crystal; space group; method; result
Rb2AgBr3; Pnma; r2SCAN+rVV10 shifted to the HSE06 gap; "refractive index for 589 nm light polarised parallel to the a-axis 1.78; index of refraction along b at a wavelength of 589 nm 1.80; refractive index along the c axis at 589 nm 1.78"
Na2MnGaS4; I-4; r2SCAN shifted to the HSE06 gap; "ordinary refractive index at 589 nm 2.65; refractive index along the c axis at 589 nm 2.33"
C6H7K2NO9S; P-1; r2SCAN+rVV10 shifted to the HSE06 gap; "refractive index at 589 nm nearly normal to the bc plane 1.50; index of refraction at 40° to the b-axis for a wavelength of 589 nm 1.73; refractive index at 589 nm at 25° to the c axis 2.54"
YBiSn2O7; Imma; r2SCAN shifted to the HSE06 gap + spin-orbit coupling; "refractive index for 589 nm light polarised parallel to the a-axis 2.20; index of refraction along b at a wavelength of 589 nm 2.22; refractive index along the c axis at 589 nm 2.22"
RbMgRuCl6; P312; r2SCAN+rVV10 shifted to the HSE06 gap; "ordinary refractive index at 589 nm 1.86; refractive index along the c axis at 589 nm 1.79"
rhombohedral SrUO4; -; r2SCAN shifted to the HSE06 gap; "ordinary refractive index at 589 nm 2.41; refractive index along the c axis at 589 nm 2.27"
CsBaTmCl6; P-31c; r2SCAN+rVV10 shifted to the HSE06 gap; "ordinary refractive index at 589 nm 1.64; refractive index along the c axis at 589 nm 1.62"
C15H11NO3; P-1; r2SCAN+rVV10 shifted to the HSE06 gap; "index of refraction at 28° to the b-axis for a wavelength of 589 nm 1.54; n(589 nm) at 21° from the a axis 2.01; refractive index at 589 nm at 36° to the c axis 2.32"